Simulation summary

| Compound | Symmetry | Functional | Remark | Result |
|---|---|---|---|---|
| CoV<sub>3</sub>(PO<sub>4</sub>)<sub>6</sub> | P1, triclinic | r2SCAN+U | - | energy above the convex hull 38 meV per atom; crystallographic density D<sub>x</sub> 3.04 g cm⁻³ |
| ZrNbGe | I4/mmm, tetragonal | r²SCAN | - | E<sub>f</sub> -0.78 eV per atom |
| Fe<sub>2</sub>Pt<sub>6</sub>B | Fm-3m, cubic | r²SCAN | - | electric field gradient V<sub>zz</sub> at Fe 8.18 ×10²¹ V/m²; asymmetry parameter η of the Fe EFG tensor 0.00; electric field gradient V<sub>zz</sub> at B 0.02 ×10²¹ V/m² |
| non-crystalline GeTeSe (atomic ratio Ge:Te:Se = 37:56:7) | - | r2SCAN with HSE06's shift | a learned potential made the glass; this method failed a lab check: Tauc gap, between like materials | calculated optical band gap E<sub>g</sub> from the Tauc plot 0.530 eV |
| Cs2LiIrH6 | P-3m1 | r2SCAN shifted to the HSE06 gap+SOC | - | direct absorption edge (α = 1 μm⁻¹) 4.63 eV; calculated absorption threshold measured from the band-gap energy 0.48 eV; direct absorption edge (α = 10 μm⁻¹) 5.71 eV; direct contribution to the absorption coefficient at 589 nm 0.00 per μm; photovoltaic efficiency limit of a 0.5 μm film from direct optical transitions 0.0 % |
| La2O2(CO3) | Ama2 | r²SCAN | - | E(VB) − E(VB−1) 0.00 eV |
| Ba<sub>2</sub>Mg<sub>4</sub>P<sub>2</sub>SbAs | I4mm, tetragonal | LAK | - | average electron effective mass 0.34 m₀ |
| CoFeAlO4 | P4122 | r2SCAN+U | - | mean Co on-site force constant 199 N/m; mean Fe on-site force constant 265 N/m; mean Al on-site force constant 302 N/m; mean O on-site force constant 235 N/m |
| MgZr4C5 | I4/m | r²SCAN | - | E<sub>f</sub> -0.53 eV per atom |
| VW<sub>2</sub>Mn<sub>5</sub>B<sub>2</sub> | P4/mbm, tetragonal | r²SCAN | - | B 2p electron count per atom (filled states) 2.7; E<sub>F</sub>-referenced center of mass of the occupied B 2p partial DOS -4.54 eV |
| non-crystalline Hf–Al–Ti–O (18.9 at.% Hf, 13.9 at.% Al, 2.9 at.% Ti and 64.3 at.% O) | - | r2SCAN+rVV10 | a learned potential made the glass; this method failed its lab check; its conductivities tend to be low | Allen–Feldman thermal conductivity κ<sub>AF</sub> at T = 600 K 1.11 W/mK |
| Im-3m W(110) on I-42d CuAlS2(101) | - | r2SCAN+rVV10 | - | d<sub>min</sub> (film–substrate) 2.40 Å; dipole-induced potential shift at the interface 0.463 eV |